Q: What does SevenNet-l3i5+D3(BJ) (machine-learned potential) give for CdCs2Se2O6 in R-3m, rhombohedral?
A: The cell volume (hexagonal axes, Z = 3) is 630.3 Å³.

Q: What does r2SCAN give for Mo2La2Si2C in C2/m, monoclinic?
A: The cell volume is 273.4 Å³ and the number of atoms in the cell is 14.

Q: What does PBEsol give for MoW2Ta2N5 in P3m1, trigonal?
A: The cell volume is 102.9 Å³, the number of atoms in the cell is 10 and the volume per atom is 10.29 Å³.

Q: What does PBEsol give for Bi3IrMn in Cmmm, orthorhombic?
A: The cell volume (20 atoms) is 486.6 Å³ and the volume per atom is 24.33 Å³.

Task: estimate the r2SCAN result for Pt7Sr2 in R-3m, rhombohedral.
Answer: cell volume (hexagonal axes) 1030 Å³, number of formula units Z 6 and volume per atom 19.08 Å³

Task: estimate the PBEsol result for BeF2 in P6222.
Answer: cell volume (Z = 3) 110.9 Å³

Q: What does rVV10 give for Ir4YSr in F-43m, cubic?
A: The cell volume (24 atoms) is 463.7 Å³ and the volume per atom is 19.32 Å³.

Q: What does PBE give for Zn6Mn7Ge2 in Fd-3m, cubic?
A: The cell volume (Z = 8) is 1709 Å³.